Simulation summary

We ran r2SCAN+U on Cr1 Ge1 Mn1 O6 (Amm2) and found that its conventional cell volume is 337.3 Å³ and its number of atoms in the cell is 36.